DFT results

formula, space group, method, remark, result
Sr2PbRuO6, "I4/m, tetragonal", PBEsol, another spin order may be lower, net magnetic moment 2.46 μB per formula unit
ilmenite-type LiNbO3, "R-3, rhombohedral", r2SCAN, -, total magnetic moment per formula unit 0.00 μB
Mn3Sn, Pm-3m, LDA, not the ground state, net magnetic moment 9.27 μB/formula unit
Zn3In2O4, I-4m2, r2SCAN, -, total magnetic moment 0.00 μB per formula unit
Zn2GaAl2, "I4/mmm, tetragonal", vdW-DF-cx, -, total magnetic moment 0.00 μB per formula unit
LiLa2FeO6, "R-3, rhombohedral", r²SCAN+U, -, magnetic moment 0.00 μB/formula unit
Cd2RhO4, "Pbam, orthorhombic", r2SCAN, -, total spin moment 1.00 μB per formula unit
orthorhombic Co2Si, -, rVV10, -, net magnetic moment 0.59 μB/formula unit
KNbSe2, "Cm, monoclinic", r²SCAN+rVV10, -, net magnetic moment 0.00 μB/formula unit
SrZnSi, "P-6m2, hexagonal", r2SCAN, -, magnetic moment 0.00 μB per formula unit
Sr3Co2O6, R-3c, HSE06, the magnetic order is undecided, total magnetization 0.00 μB per formula unit
VMnRh2, "P4/mmm, tetragonal", r2SCAN, -, net magnetic moment 2.57 μB per formula unit
Mg2Ta2O7, P21/c, r2SCAN, -, total magnetization 0.00 μB per formula unit
Sr4CdSi7, "C2, monoclinic", r2SCAN, -, net magnetic moment 0.00 μB/formula unit
Cd2Mn2Nb2O9, "P-3c1, trigonal", PBE+U, -, magnetic moment 0.00 μB per formula unit
Rb2LiHoF6, "Fm-3m, cubic", PBEsol, another spin order may be lower, net magnetic moment 4.0 μB/formula unit
La2Rh9B6, "P6/mmm, hexagonal", PBE, -, total spin moment 0.00 μB/formula unit
YBiTe, "I4/mmm, tetragonal", r²SCAN+rVV10, -, magnetic moment 0.00 μB per formula unit
TiFeCoSn, F-43m, r2SCAN, -, net moment 0.00 μB/formula unit
MgMoO4, "P2_1/c, monoclinic", r²SCAN+U, -, net magnetic moment 0.00 μB/formula unit
GdPS, Pnma, PBE, -, net magnetic moment 0.00 μB per formula unit
YBi3Si6O18, "P3, trigonal", r²SCANh, -, magnetic moment per formula unit 0.00 μB
HoO(NO3), Aem2, rev-vdW-DF2, 4f moments left out, total magnetization 0.00 μB per formula unit
Fe7Re6, "R-3m, rhombohedral", PBEsol, another spin order may be lower, net magnetisation per formula unit 5.88 μ_B